DFT results

Formula; Symmetry; Method; Result
orthorhombic CsMgCuSe2; Cmme; MS-B86bl; "unit cell volume 618.5 Å³; number of atoms in the cell 20; volume per atom 30.93 Å³"
rhombohedral RhMoF6; R-3; r2SCAN+U; "unit cell volume (hexagonal axes, Z = 3) 306.5 Å³; volume per atom 12.77 Å³"
K2SnH6; Fm-3m; r2SCAN0; "unit cell volume 549.2 Å³; number of atoms in the cell 36"
orthorhombic Ge3Si7; Imm2; r2SCAN meta-GGA; "unit cell volume 417.2 Å³; number of formula units Z 2"